Simulation summary

(001) Gd₂CoGe₂ surface (C2/m, No. 12), terminated by Gd over Ge | r²SCAN | outer atoms move out from slab middle (Gd): -0.04 Å
Sn2P2S6 (P21/c), (010) surface, ending in S over S | r²SCAN | outer atoms move out from slab middle (S): -0.03 Å
(100) Ru₂NbIn surface (Fm3̄m, No. 225), terminated by a half-occupied layer of Ru over NbIn | r²SCAN | outer atoms move out from slab middle (Ru): -0.33 Å
(100) Ba₃GeO surface (I4/mcm, No. 140), terminated by Ba over BaGeO | r²SCAN+rVV10 (remark: The ionisation energy lies outside the usual range, so it may be wrong) | outer atoms move out from slab middle (Ba): -0.15 Å